{"compound": "Ca2Pd2Ag", "space_group": "Immm", "method": "LDA", "volume per atom [Å^3/atom]": 20.4}
{"compound": "Ni3In2Se2 shandite", "method": "r2SCAN", "heat of formation [eV/atom]": -0.36}
{"compound": "fluorite CaF2", "method": "PBE", "conduction-band effective mass [m_0]": 0.55}
{"compound": "NbCo2Zn", "space_group": "Fm-3m", "method": "r2SCAN", "max. atomic moment [Bohr magnetons]": 1.37, "saturation magnetisation μ_0M_s [T]": 0.00, "abs((N_↑ − N_↓)/(N_↑ + N_↓)) at E_F [%]": 0.0, "energy change from FM to the most stable non-FM ordering [meV per magnetic atom]": -95}
{"compound": "CaSn2", "space_group": "Cmcm", "method": "r2SCAN", "width of the photon-energy range with indefinite permittivity [eV]": 0.00, "C*_ab": 10, "L* colour parameter": 87, "a* (+ red, − green)": 3, "b* component in CIE L*a*b* color space": 9, "minimum plasma frequency over polarization directions [eV]": 5.00}
{"compound": "GaAl2P2As", "space_group": "I-4m2", "method": "SCAN", "remark": "doubtful", "conduction-band effective mass [m_0]": 0.34}
{"compound": "Y2Ni15Ag2", "space_group": "R-3m", "method": "r2SCAN", "heat of formation [eV/atom]": -0.10}
{"compound": "AlPb3", "space_group": "Pm-3m", "method": "rSCAN", "remark": "doubtful: the cell and its end members may not have kept one structure", "ΔE_mix vs. Fm-3m Pb and Fm-3m Al [meV atom⁻¹]": 215.9}